Calculated properties

| Compound | Space group | Functional | Result |
|---|---|---|---|
| fcc aluminium | - | PBEsol | cell volume V (4 atoms) 64.70 Å³; volume per atom 16.17 Å³ |
| kesterite Cu2HgSnS4 | - | vdW-DF3-opt2 | cell volume V (Z = 2) 343.2 Å³ |
| BaRh2Ga3 | Cmcm, no. 63 | r2SCAN | cell volume V 467.3 Å³; number of atoms in the cell 24; volume per atom 19.47 Å³ |
| InAl5P4Bi2 | P3m1 | LDA | cell volume V 285.3 Å³; number of atoms in the cell 12 |
| L12 Ni3Ge | Pm-3m, no. 221 | LDA | cell volume V 42.47 Å³; number of formula units Z 1 |
| CaIrGe3 | I4mm, no. 107 | PBEsol | cell volume V 192.2 Å³; number of atoms in the cell 10; volume per atom 19.22 Å³ |
| AgZnInTe3 | I-42d, no. 122 | r2SCAN+rVV10 | cell volume V 1515 Å³; number of atoms in the cell 48 |
| Co8Al | I4/mmm, no. 139 | r2SCAN | cell volume V (Z = 2) 199.4 Å³ |